The (210) surface plane of Nb6RuZn (Pm-3) was studied in r2SCAN, where its work function equals 4.0 eV.
Within r2SCAN, antiperovskite Y3AlC is found to have a 450 nm reflectance of 57 %, a 550 nm reflectance of 46 %, a 633 nm reflectance of 43 % and a 650 nm reflectance of 43 %.
Within PET-MAD-S 1.6 (machine-learned potential), Tl2NaLaF6 (I4/m) (remark: without LO-TO splitting) is found to have a top zone-centre optical mode of 439 cm⁻¹.
Within r2SCAN, Y2CuGa (Fm-3m) is found to have a Bader volume averaged over Y sites of 16.9 Å^3, a Bader volume averaged over Cu sites of 24.4 Å^3 and a Bader volume averaged over Ga sites of 29.7 Å^3.
Within HSE06, the point defect Ta_Zr in melt-quenched amorphous ZrO2 (site average) (remark: this method missed its lab check; a learned potential made the glass) is found to have an E_vert(+1→0) referenced to the valence band maximum of 5.14 eV, a vertical (Franck–Condon) +1 → 0 transition level below the CBM of 0.09 eV, an E_vert(0→+1) referenced to the valence band maximum of 3.41 eV, a vertical (Franck–Condon) 0 → +1 transition level below the CBM of 1.80 eV, an E_vert(-1→0) referenced to the valence band maximum of 3.67 eV and a vertical (Franck–Condon) -1 → 0 transition level below the CBM of 1.59 eV.
Within HSE06, Mg_Hf–Sr_Hf in ordered Hf0.5Zr0.5O2 (Pc) (atomically ordered alloy) is found to have a binding energy (> 0 is attractive) for (Mg_Hf–Sr_Hf)′′′′ formed from Mg_Hf′′ + Sr_Hf′′ of -0.46 eV.
Ba2FeScO5 (P21/m) was studied in HSE06, where its magnitude of the largest Fe magnetic moment within atomic spheres equals 3.72 Bohr magnetons and its magnitude of the largest O magnetic moment within atomic spheres equals 0.18 Bohr magnetons.
Within r2SCAN, HfTiIr (Imma) is found to have an electric field gradient V_zz at Hf of 12.5 ×10²¹ V/m², a size of the Hf NMR quadrupolar coupling C_Q of 1018 MHz, a highest Hf NQR frequency of 218 MHz, an electric field gradient V_zz at Ti of 3.03 ×10²¹ V/m² and a η of the EFG at Ti of 0.10.
Within r2SCAN, La3IrIn (P2_1/m) is found to have a ρ × λ (worst axis) of 35.2 ×10⁻¹⁶ Ω m².
MoSe2 (P-6m2) (at a pressure of 1 GPa) was studied in mTASK (remark: doubtful), where its harmonic mean of the directional hole effective masses equals 1.187 m_0. Measurements on MoSe2 (phase not stated) find a hole mass of 0.67 m_e (monolayer, spin-resolved, lighter of two spin-split valence bands).
TiNbN2 (P4/mmm) was studied in r2SCAN (remark: metallic, and in good metals electrons carry most of the heat), where its ratio of bulk modulus to shear modulus equals 1.80, its longitudinal sound velocity equals 8.86 km/s, its transverse elastic wave velocity v_t equals 5.00 km/s, its average acoustic velocity equals 5.57 km/s, its Debye temperature θ_D equals 765 K and its κ_L,min equals 2.2 W/(m·K).
C14H18O8 (P2_1) was studied in r²SCAN+rVV10, where its m_e* (⊥ bc) equals 14 m_0 and its electron effective mass m_e* along the b direction equals 26 m_0.
MgCdZnSe3 (P63mc) was studied in HSE12, where its CBM effective mass equals 0.15 m_0.
Pb2NbIrO6 (Fm-3m) was studied in PBEsol, where its theoretical energy band gap equals 0.6 eV.
K2LiScP2 (Ibam) was studied in r²SCAN+rVV10, where its ΔE_hull equals 0.0 meV atom⁻¹, its cohesive energy equals 3.42 eV/atom and its theoretical density equals 2.12 g/cm^3.
Within r2SCAN, La2MgFeC (P4/mmm) is found to have a hyperbolic bandwidth of 0.00 eV and an interband ε_2 averaged over 800–2500 nm of 34.
Within a search for surface states (r²SCAN+rVV10), CuAl3P2Se2 (P-4m2) is found to have a theoretical surface E_g with a semi-local functional of 1.15 eV.
In4SbTe3 (Pm-3m) was studied in r²SCAN, for the best-conducting or the mean polarisation (remark: above a zero of ε1 at 1.37 eV that is too damped to count), where its lowest plasmon energy ħω_p (highest-conductivity or averaged polarization) equals 14.16 eV.
The 121Sb Mössbauer spectrum of Sn2Sb (I4/mmm) was studied in r²SCAN+rVV10, where its isomeric shift of Sb referred to InSb equals -2.43 mm/s, its quadrupole coupling eQV_zz at the Sb site equals 1.66 mm/s, its electric field gradient V_zz at Sb equals -3.78 ×10²¹ V/m² and its η of the EFG at Sb equals 0.00.
Rb2NaAcBr6 (P21/c) was studied in r²SCAN+rVV10, where its ΔE_hull equals 55 meV atom⁻¹, its cohesive energy equals 3.64 eV/atom, its theoretical density equals 4.09 g/cm^3 and its formation energy E_f calculated with spin–orbit coupling (SOC) equals -2.082 eV/atom.
Cu2HgTiS4 (I-42m) was studied in PBEsol, where its enthalpy of formation equals -0.6 eV/atom.
Within r²SCAN+U shifted to the HSE06 gap, cubic double perovskite La2CoFeO6 is found to have an absorption threshold for vertical transitions at α = 10 μm⁻¹ of 4.04 eV, a direct optical absorption coefficient α at λ = 589 nm of 0.00 per μm and an ideal solar conversion efficiency of a 0.5 micron thick PV cell without phonon-assisted absorption of 0.0 %.
Within r2SCAN, FePd7 (Fm-3m) is found to have a volume dependence of the magnetic moment, ∂ln m/∂ln V of 0.25 and an incompressibility K of 186 GPa.
Within r2SCAN, SrZn3Ti4O12 (Im-3) is found to have a pressure coefficient of the band gap dE_g/dP of 2.4 meV/GPa, a theoretical band-gap deformation potential dE_g/d ln V of -0.52 eV, a theoretical direct band gap deformation potential ∂E_g,dir/∂ln V of -0.52 eV and an incompressibility K of 219 GPa.
Within r2SCAN, RbPbCu2F8 (I-4) is found to have a density of states at the Fermi level with spin-orbit coupling of 0.13 per eV per atom.
Within r²SCAN+rVV10, Pb2HgO2Cl2 (C2/m) is found to have an electron effective mass m* (in-plane) of 0.45 m_0, an electron DOS mass m_de of 0.61 m_0, an electron effective density of states (Nc) at 300 K of 1.2e+19 cm^-3, an energy of the next conduction band above the lowest one of 0.70 eV, an effective mass (holes) of 1.1 m_0 and an intralayer hole effective mass of 1.1 m_0.
Within r2SCAN, Ba3PdGa3 (Cmcm) is found to have a Bader volume averaged over Ba sites of 30.9 Å^3, a Bader volume averaged over Pd sites of 29.7 Å^3 and a Bader volume averaged over Ga sites of 28.6 Å^3.
Within r2SCAN, ZrF4 (C2/c) is found to have a position of the strongest infrared absorption band of 480 cm⁻¹, an IR intensity of the most intense mode of 410 km/mol, a total IR intensity of 2665 km/mol and a highest longitudinal-optic (LO) polar mode frequency of 690 cm⁻¹.
Within r²SCAN+rVV10, CaRuF6 (C2/m) is found to have a ΔE_hull of 23 meV atom⁻¹, a cohesive energy of 4.61 eV/atom and a theoretical density of 4.03 g/cm^3.
Within r2SCAN, KZnBe3F9 (P-6c2) is found to have a Bader volume averaged over K sites of 20.6 Å^3, a Bader volume averaged over Zn sites of 8.4 Å^3, a Bader volume averaged over Be sites of 1.3 Å^3 and a Bader volume averaged over F sites of 15.4 Å^3.
Within AM05, Cr2WCo5 (Cmmm) is found to have a net spin moment of 0.0 μB/atom.
Hf2NiCu3 (P4mm) was studied in r2SCAN, where its CIELAB lightness L* equals 75, its CIELAB a* (+ red, − green) equals 0.00, its colour coordinate b* equals -1 and its CIELAB chroma C* equals 1.